Simulation summary

r2SCAN meta-GGA run on monoclinic FeU₂S₅ (#15) finished: conduction-band effective mass at 17° from the normal to the (001) plane = 12 mₑ, m_e*[010] = 17 mₑ, electron effective mass m_e* at 17° from a = 26 mₑ
r2SCAN meta-GGA run on tetragonal LaNi₂Zn₂ (#139) finished: L* value = 82, CIELAB a* = 0.00, CIELAB yellow-blue coordinate b* = -2, CIELAB chroma C* = 2